DFT results

Within r2SCAN, V_{Sn}⁰ in SnGe2Si in #122 (in the tin-rich limit) (remark: ends as Si on Sn's site beside a vacancy of Si) is found to have a change of net moment of 0.0 μB.
V_{Mg}⁰ in ZnMg3S4 in #215 (in the magnesium-rich limit) was studied in r2SCAN, where its change of net moment equals 0.0 μB.